{"formula": "orthorhombic lithium hexafluoroaluminate", "case": "Mg_Al center", "xc": "DD-RSH-CAM", "remark": "further charges may be stable", "trap level E_t − E_v (0/1-) [eV]": 4.87, "trap depth E_c − E_t (0/1-) [eV]": 10.69}